Calculated properties

formula	symmetry	theory	remark	result	experimental value
NbS2Br2	C2/m	r2SCAN+rVV10	-	hull distance 0.0 meV per atom; E_coh 4.19 eV atom⁻¹; volumetric mass density 4.33 g/cm^3	-
Tl3Bi2InS6	C2/m, no. 12	r2SCAN+rVV10	-	hull distance 7 meV per atom; E_coh 3.34 eV atom⁻¹; volumetric mass density 7.18 g/cm^3; formation enthalpy with spin-orbit coupling -0.473 eV atom⁻¹	-
C18H18Br2O10	P-1, no. 2	r2SCAN+rVV10	-	hull distance 218 meV per atom; E_coh 4.87 eV atom⁻¹; volumetric mass density 1.95 g/cm^3	-
AgNb3O8	Ibam	r²SCAN	-	hull distance 9 meV per atom; E_coh 6.29 eV atom⁻¹; volumetric mass density 6.33 g/cm^3	-
Ba3Y2O5Cl2	I4/mmm, no. 139	r²SCAN	-	hull distance 0.0 meV per atom; E_coh 5.92 eV atom⁻¹; volumetric mass density 5.05 g/cm^3	-
Li4PmHo3Te8	R-3m, no. 166	r2SCAN+rVV10	4f levels left out	hull distance 0.0 meV per atom; volumetric mass density 6.15 g/cm^3; formation enthalpy with spin-orbit coupling -1.505 eV atom⁻¹	-
Si3O2Cl8	Pnma	r2SCAN+rVV10	-	hull distance 12 meV per atom; E_coh 4.20 eV atom⁻¹; volumetric mass density 2.04 g/cm^3	-
gibbsite Al(OH)3	-	r2SCAN+rVV10	-	hull distance 12 meV per atom; E_coh 4.67 eV atom⁻¹; volumetric mass density 2.51 g/cm^3	cohesive energy 716.42 kcal/mol (enthalpy of atomisation at 298.15 K), density 2.4 g/cm³ (gibbsite, average for mineral)
KMoH2Cl8	P-1	r2SCAN+U+rVV10	-	hull distance 31 meV per atom; volumetric mass density 2.27 g/cm^3	-
CaCo3(P2O7)2	P21/c	r2SCAN+U	-	hull distance 0.0 meV per atom; volumetric mass density 3.78 g/cm^3	-
NaLiFe2Si4O12	C2	r2SCAN+U	-	hull distance 4 meV per atom; volumetric mass density 3.48 g/cm^3	-
SrMgSi2O6	C2/c	r²SCAN	-	hull distance 114 meV per atom; E_coh 6.05 eV atom⁻¹; volumetric mass density 3.25 g/cm^3	-
PbUHfS6	P-31c	r2SCAN+rVV10	-	hull distance 97 meV per atom; E_coh 5.09 eV atom⁻¹; volumetric mass density 5.92 g/cm^3; formation enthalpy with spin-orbit coupling -1.274 eV atom⁻¹	-
CuAm2(SO4)2(TeO3)2	P-1, no. 2	r2SCAN+U	-	hull distance 0.0 meV per atom; volumetric mass density 6.14 g/cm^3; formation enthalpy with spin-orbit coupling -1.930 eV atom⁻¹	-
BaAs2S4	P2_1/c, no. 14	r2SCAN+rVV10	-	hull distance 0.0 meV per atom; E_coh 3.85 eV atom⁻¹; volumetric mass density 3.97 g/cm^3	-
La6OsI10	P-1, no. 2	r2SCAN+rVV10	-	hull distance 0.0 meV per atom; E_coh 4.37 eV atom⁻¹; volumetric mass density 5.36 g/cm^3; formation enthalpy with spin-orbit coupling -1.501 eV atom⁻¹	-
C14H17NO2S3	P-1, no. 2	r2SCAN+rVV10	-	hull distance 175 meV per atom; E_coh 4.66 eV atom⁻¹; volumetric mass density 1.52 g/cm^3	-
SrCaPb2Cl8	P2/m, no. 10	r2SCAN+rVV10	-	hull distance 64 meV per atom; E_coh 3.84 eV atom⁻¹; volumetric mass density 3.74 g/cm^3; formation enthalpy with spin-orbit coupling -2.050 eV atom⁻¹	-
β-Cu2P2O7	-	r2SCAN+U	-	hull distance 0.0 meV per atom; volumetric mass density 4.14 g/cm^3	Cu2P2O7 (C2/c): density 4.15 g/cm³
Ba5SnTe6	C2/m, no. 12	r2SCAN+rVV10	-	hull distance 37 meV per atom; E_coh 4.24 eV atom⁻¹; volumetric mass density 5.26 g/cm^3; formation enthalpy with spin-orbit coupling -1.764 eV atom⁻¹	-
MnTe	P2_1/m, no. 11	r2SCAN+rVV10	-	hull distance 62 meV per atom; E_coh 3.49 eV atom⁻¹; volumetric mass density 5.48 g/cm^3; formation enthalpy with spin-orbit coupling -0.497 eV atom⁻¹	MnTe (P63/mmc): cohesive energy 585 kJ/mol (heats of formation), formation enthalpy -26.2 kcal/mol (298 K, vaporisation measurements); MnTe (hexagonal, P63/mmc): density 6 g/cm³ (298 K)
Ag3ZrCl7	Cm, no. 8	r2SCAN+rVV10	-	hull distance 49 meV per atom; E_coh 3.55 eV atom⁻¹; volumetric mass density 3.89 g/cm^3	-
Li2Co(CO3)2	P2_1/c, no. 14	r2SCAN+U	-	hull distance 54 meV per atom; volumetric mass density 2.29 g/cm^3	-
gamma-S	P2/c	r2SCAN+rVV10	-	hull distance 4 meV per atom; E_coh 3.07 eV atom⁻¹; volumetric mass density 2.09 g/cm^3	density 2.02 g/cm³ (γ (rosickyite), calculated from X-ray cell); S (Fddd): cohesive energy 277 kJ/mol